Simulation summary

orthorhombic cesium strontium iodide (CsSrI₃) in Cmcm, start: HSE06; G0W0 from HSE06 with spin-orbit coupling; theoretical band-gap energy 6.14 eV
tetragonal Ga₃Cu₃SiSe₈ in P4̄; DFT (LDA) (remark: doubtful: it includes the strain energy of another functional's geometry); formation energy -0.43 eV atom⁻¹
trigonal Zr₂HfBa₃O₉ in P3̄m1, T = 300 K; DFT-r2SCAN; third-order anharmonic force in classically sampled thermal configurations as a percent of the harmonic force 14; Γ_4ph as a percentage of Γ_total for heat-carrying phonons 18; percent of lattice heat conduction due to interband phonon tunneling 15
rhombohedral TaZr₃S₈ in R3̄m; r2SCAN+rVV10; layer thickness z_max − z_min from atomic coordinates 2.98 Å; single-layer strain on separation from the parent crystal 0.0 %; bulk interlayer spacing 5.97 Å; min. interlayer contact length 3.62 Å